compound; symmetry; case; method; result
RuCo3La2Si4; P-4m2; -; DFT (r2SCAN); states at the Fermi level 0.59 per eV per atom
CsCl-type LaIn; Pm-3m; -; WC; "elastic constant C44 39.52 GPa; Poisson's ratio (Hill average) 0.333; longitudinal speed of sound in a polycrystal 3.404 km/s; transverse speed of sound in a polycrystal 1.702 km/s; elastic Debye temperature 183.9 K"
Ag2HgSnS3Se; Cm; +2% uniaxial strain along [010]; PBE0-1/3; theoretical band gap 2.0 eV
Ca24PdSn3O30(O2); P4mm; -; r2SCANh; "theoretical band gap with spin-orbit coupling 3.29 eV; density 3.74 g/cm³; energy above competing phases 72 meV/atom"
Na2K4PSb; Amm2; -; hybrid DFT (HSE06); theoretical band gap 0.9 eV
Hf6Ge2B; P-62m; -; DFT (r2SCAN); "mean Bader charge (Hf) 0.96 e; mean Bader charge (Ge) -1.86 e; mean Bader charge (B) -2.06 e"
Te2Se; P6_3mc; two-dimensional crystal, 2L; r2SCAN+D3(BJ); cleavage energy 0.4 J/m²
ordered FrI0.25Cl0.75; Cmmm; -; r2SCAN+rVV10; volume 48 Å³ per atom
TiHf2O3; P-62m; -; r2SCAN+rVV10; bulk modulus 237 GPa
KCuFeS2; I-4m2; -; r2SCAN shifted to the HSE06 gap; "refractive index at long wavelengths 2.26; electronic permittivity 5.12; refractive index at 589 nm 2.40; birefringence at long wavelengths 0.194; birefringence at 589 nm 0.224; onset of direct absorption at 1 per μm 2.74 eV"
AlPdNi6; P4/mmm; -; r2SCAN + SOC; spin magnetisation 0.43 T
GaNbZr; P6_3/mmc; -; DFT (r2SCAN); magnetic moment 0.0 μB per atom